Calculations on C4H11AuBIN2 in P-1, #2 with r2SCAN+rVV10 yield a G of 5.8 GPa, a Young modulus of 14.9 GPa, a Poisson's coefficient ν of 0.29, a ρ of 3.08 g/cm3, a bulk modulus B of 10.2 GPa and a universal anisotropy index A^U of 3.7.

Measurements on Sb2Se3 (orthorhombic, Pnma) find a density of 5.8 g/cm³. Calculations on Sb2Se3 in R-3m, #166 with HSE06+D3 yield a ρ of 6.27 g/cm3 and a ΔE vs. competing phases of 21 meV per atom.

Calculations on MgIr2 in Fd-3m with PBEsol yield a bulk modulus of 212 GPa.

With r2SCAN, we obtain for CuNiAsS2 in Cmc21 an ε″ (interband, 0.5 eV) of 34, an ε″ (interband, 0.75 eV) of 32, an ε″ (interband, 1 eV) of 24, an ε″ (interband, 1.25 eV) of 24, an ε″ (interband, 1.5 eV) of 18 and an ε″ (interband, 2 eV) of 16.